Computed values

In6S7 (indium sulfide) (P21/m, monoclinic), electrons
functional: HSE06 with spin–orbit coupling
maximum PF/τ at 300 K with a Seebeck coefficient of at least 100 μV/K in magnitude: 6.2 ×10¹⁰ W/(m K² s)

Ti4AuC2S (P-6m2, hexagonal)
functional: r²SCAN
net magnetization: 0.05 μ_B/atom

NdGaO3 (Pnma)
functional: rVV10
formation energy per atom: -2.80 eV per atom

Ga2Si2O7 (C2/c, monoclinic)
functional: derived from G0W0 from HSE06
G0W0 correction to the HSE06 band gap: 1.82 eV

Ti5Ga intermetallic (Cmmm, orthorhombic)
functional: MACE-MPA-0 (machine-learned potential)
bulk elastic modulus: 113 GPa

Cu2MgSiS4 (Pmn21, orthorhombic), Li incorporated on the Mg sublattice, optimal growth conditions for forming the defect
functional: r2SCAN with HSE06 band edges
formation energy at the VBM for charge state 0: 0.83 eV
formation energy at the VBM for charge state -1: 1.04 eV

Ca2AgTeO6 (P1, triclinic)
functional: HSE06
calculated bandgap: 1.95 eV

FrCdP (francium cadmium phosphide) (P4/nmm, tetragonal)
functional: r2SCAN with spin–orbit coupling
valence-band spin splitting: 0.00 meV
VB spin-splitting coefficient α: 0.00 eV Å
CB spin splitting: 0.00 meV
SOC-induced spin-splitting parameter α (conduction band): 0.00 eV Å

Bi2(SO4)3 (C2/c, monoclinic)
functional: r²SCAN
oxygen 2p occupation number per atom: 4.9
centre of gravity of the occupied O 2p states with respect to the top of the valence band: -2.84 eV

In4AsP3 (P-43m, cubic), P vacancy
functional: r2SCAN+rVV10 with HSE06 band edges
(+1/−1) level relative to the valence band maximum: 0.68 eV
(+1/−1) level's depth below the conduction band minimum: 0.46 eV

Cs2PbBr4 (cesium lead bromide) (C2/m, monoclinic)
functional: PBEsol
remark: without LO-TO splitting
highest Γ-point phonon frequency: 125 cm^-1

Al0.125Ga0.875As0.125Sb0.875/InAs0.9375Sb0.0625 on AlSb(001)
functional: HSE06 with spin–orbit coupling
band offset CBM(InAs0.9375Sb0.0625) − CBM(Al0.125Ga0.875As0.125Sb0.875): -0.766 eV
band offset VBM(Al0.125Ga0.875As0.125Sb0.875) − VBM(InAs0.9375Sb0.0625): 0.429 eV
calculated band gap of Al0.125Ga0.875As0.125Sb0.875: 0.474 eV
calculated band gap of InAs0.9375Sb0.0625: 0.137 eV